r2SCAN predicts that MoGa2B in P-3m1 has a volume of the unit cell (Z = 2) of 113.1 Å³.

HISS gives HfTiVN4 in Cmc21 a unit cell volume of 274.7 Å³ and a number of atoms in the cell of 28.

PBEsol predicts that Y6Cu4AgAu in I4/mmm has a unit cell volume (24 atoms) of 502.8 Å³ and a volume per atom of 20.95 Å³.

LAK predicts that Ge7Si in P-4m2 has a volume of the conventional unit cell of 189.5 Å³ and a number of formula units Z of 1.

HSE06 predicts that proustite (silver thioarsenite) has a unit-cell volume (hexagonal axes) of 952.6 Å³, a number of atoms in the cell of 42 and a volume per atom of 22.68 Å³.

PBEsol predicts that ScInAl2N4 in Pm has a cell volume V of 99.32 Å³ and a number of formula units Z of 1.

r2SCAN predicts that lithium gallium hydride in Pnma has a cell volume of 333.4 Å³, a number of formula units Z of 4 and a volume per atom of 13.89 Å³.

SevenNet-0+D3(BJ) (machine-learned potential) predicts that Pb2ScNbO6 in P4/mmm has a cell volume V (10 atoms) of 136.6 Å³.

r2SCAN+U gives ZnCrMoO4 in Imma a cell volume V (28 atoms) of 312.2 Å³ and a volume per atom of 11.15 Å³.

EAM (force field) gives L10 NiPt in P4/mmm a conventional cell volume of 25.22 Å³, a number of atoms in the cell of 2 and a volume per atom of 12.61 Å³.

LDA predicts that GaAs in P42/mnm has a volume of the unit cell of 188.6 Å³, a number of formula units Z of 4 and a volume per atom of 23.58 Å³.

r2SCAN gives Sc4ZnGa in C2/m a unit cell volume (Z = 2) of 249.6 Å³.

r2SCAN gives Al2B3 in P-31m a conventional cell volume of 594.0 Å³ and a number of atoms in the cell of 60.

r2SCAN predicts that MgZn3O4 in Cm has a unit-cell volume (16 atoms) of 189.6 Å³ and a volume per atom of 11.85 Å³.

HSE06 gives pentalithium gallate in P2/m a unit cell volume of 81.45 Å³ and a number of atoms in the cell of 10.

MEAM (force field) predicts that MnFe2Co2 in C2/m has a volume of the conventional unit cell of 116.1 Å³, a number of formula units Z of 2 and a volume per atom of 11.61 Å³.

r2SCAN predicts that cobalt distannide in Fm-3m has a volume of the unit cell of 231.3 Å³ and a number of atoms in the cell of 12.

r2SCAN gives CdB2GeO6 in R-3 a volume of the unit cell (hexagonal axes) of 290.8 Å³ and a number of formula units Z of 3.

r2SCAN+rVV10 predicts that Cr2RuS5 in P-1 has a cell volume V of 1281 Å³ and a number of atoms in the cell of 80.

r2SCAN+SOC gives ScRuGa in Cmcm a volume of the unit cell of 200.7 Å³, a number of atoms in the cell of 12 and a volume per atom of 16.73 Å³.

r2SCAN predicts that Fe2Rh5ZnB2 in P4/mbm has a volume of the conventional unit cell of 243.8 Å³ and a number of formula units Z of 2.

r2SCAN-L gives Ag2Al in Fm-3m a unit cell volume (12 atoms) of 231.5 Å³ and a volume per atom of 19.29 Å³.

PET-OMat-S (machine-learned potential) gives ScNi2Cu4 in I4/mmm a volume of the unit cell of 180.2 Å³, a number of atoms in the cell of 14 and a volume per atom of 12.87 Å³.

LDA predicts that MoWF10 in P-1 has a unit cell volume of 145.4 Å³ and a number of formula units Z of 1.

r2SCAN gives Cu2CoI4 in Fmm2 a unit-cell volume of 863.3 Å³ and a number of atoms in the cell of 28.

MACE-MPA-0 (machine-learned potential) gives IrNi2Ge2Si in P4mm a conventional cell volume of 83.31 Å³ and a number of formula units Z of 1.

r2SCAN predicts that V2ZrTaW4Si4 in Amm2 has a volume of the conventional unit cell (Z = 2) of 356.0 Å³.

PET-OMat-S (machine-learned potential) gives W3Ni2Al4 in C222 a cell volume V of 259.0 Å³, a number of formula units Z of 2 and a volume per atom of 14.39 Å³.

r2SCAN+rVV10 predicts that NbCo2 in Fd-3m has a cell volume of 294.9 Å³ and a number of atoms in the cell of 24.

r2SCAN gives Mg2Rh6C in Fm-3m a unit cell volume (Z = 4) of 485.6 Å³.

r2SCAN gives strontium carbonate in C2/c a unit-cell volume (60 atoms) of 765.0 Å³.

PBEsol gives Pt2SeTe3 in Pm (remark: doubtful: it relaxed to a cell whose proportions differ from the given one's by over 8%) a conventional cell volume of 139.1 Å³, a number of formula units Z of 1 and a volume per atom of 23.18 Å³.